{"compound": "3C-SiC covered by a-HfO2", "method": "dielectric-dependent PBE0", "remark": "a learned potential made the glass; this method failed its lab check", "calculated insulator bandgap Eg [eV]": 6.231}
{"compound": "GaAs covered by a-Si0.8Ga0.2O1.9", "method": "dielectric-dependent PBE0", "remark": "a learned potential made the glass; this method failed its lab check", "calculated insulator bandgap Eg [eV]": 8.220}